Simulation summary

Compound; Space group; Case; Functional; Result
CaGeSeO6; #163; at 600 K; r2SCAN; "κ-weighted median phonon group velocity for transport along the least conductive direction 2.3 km/s; median lifetime of the phonons responsible for heat conduction along the hardest heat-flow direction 5.6 ps"
IrAlBr6; #5; at 300 K; r2SCAN+rVV10; "median group velocity of heat-carrying phonons along the direction of highest thermal conductivity 1.6 km/s; median lifetime of the phonons responsible for heat conduction along the easiest heat-flow direction 21 ps"
MoO3-II; #11; at 600 K; r2SCAN+rVV10; "median group velocity of heat-carrying phonons along the direction of highest thermal conductivity 3.1 km/s; median lifetime of the phonons responsible for heat conduction along the easiest heat-flow direction 2.3 ps"
SrB2O4; #14; at 300 K; r2SCAN; "κ-weighted median phonon group velocity for transport along the least conductive direction 2.1 km/s; median lifetime of the phonons responsible for heat conduction along the hardest heat-flow direction 15 ps"
MnThTe3; Cmcm; at 300 K; r2SCAN+rVV10; "κ-weighted median phonon group velocity for transport along the least conductive direction 1.0 km/s; median lifetime of the phonons responsible for heat conduction along the hardest heat-flow direction 10 ps"
AlTa3C2; #194; at 300 K; r2SCAN; "median group velocity of heat-carrying phonons along the direction of highest thermal conductivity 1.7 km/s; median lifetime of the phonons responsible for heat conduction along the easiest heat-flow direction 47 ps"
SrScO(BO3); Pnma; at 300 K; r2SCAN; "κ-weighted median phonon group velocity for transport along the least conductive direction 2.6 km/s; median lifetime of the phonons responsible for heat conduction along the hardest heat-flow direction 8.5 ps"
SnMgBa2S5; #36; at 300 K; r2SCAN+rVV10; "median group velocity of heat-carrying phonons along the direction of highest thermal conductivity 1.4 km/s; median lifetime of the phonons responsible for heat conduction along the easiest heat-flow direction 3.0 ps"
MnPt3Se8; R-3m; at 300 K; r2SCAN+rVV10; "κ-weighted median phonon group velocity for transport along the least conductive direction 0.97 km/s; median lifetime of the phonons responsible for heat conduction along the hardest heat-flow direction 86 ps"
Sc4BCl6; Pbam; at 300 K; r2SCAN; "median group velocity of heat-carrying phonons along the direction of highest thermal conductivity 2.3 km/s; median lifetime of the phonons responsible for heat conduction along the easiest heat-flow direction 8.0 ps"
YBr3; R-3; at 300 K; r2SCAN+rVV10; "median group velocity of heat-carrying phonons along the direction of highest thermal conductivity 1.0 km/s; median lifetime of the phonons responsible for heat conduction along the easiest heat-flow direction 7.4 ps"
CrMoSe4; P-6m2; at 600 K; r2SCAN+rVV10; "κ-weighted median phonon group velocity for transport along the least conductive direction 1.1 km/s; median lifetime of the phonons responsible for heat conduction along the hardest heat-flow direction 37 ps"
yavapaiite-type BaGeP2O8; #12; at 600 K; r2SCAN; "median group velocity of heat-carrying phonons along the direction of highest thermal conductivity 2.5 km/s; median lifetime of the phonons responsible for heat conduction along the easiest heat-flow direction 0.62 ps"
TbOCl; P4/nmm; at 600 K; r2SCAN; "median group velocity of heat-carrying phonons along the direction of highest thermal conductivity 2.3 km/s; median lifetime of the phonons responsible for heat conduction along the easiest heat-flow direction 1.7 ps"
VCsS2; #15; at 600 K; r2SCAN+rVV10; "median group velocity of heat-carrying phonons along the direction of highest thermal conductivity 2.2 km/s; median lifetime of the phonons responsible for heat conduction along the easiest heat-flow direction 1.2 ps"
BaNb7O9; P4/mmm; at 600 K; r2SCAN; "κ-weighted median phonon group velocity for transport along the least conductive direction 2.6 km/s; median lifetime of the phonons responsible for heat conduction along the hardest heat-flow direction 8.1 ps"